Calculated properties

Within DFT-r2SCAN, tetragonal Ca5Pd2Ga [I4/mcm] is found to have a calculated VBM–CBM gap of 0.00 eV.
Within DD-RSH-CAM with spin-orbit coupling, cubic barium polonide (BaPo) [Fm-3m] is found to have a calculated VBM–CBM gap of 1.67 eV.
tetragonal ordered Cd0.5Zn0.5Te [I-42d] was studied in G0W0 with spin-orbit coupling, where its calculated VBM–CBM gap equals 1.79 eV.
Hf3NbRh2 [P4/mmm] was studied in rev-vdW-DF2, where its calculated VBM–CBM gap equals 0.00 eV.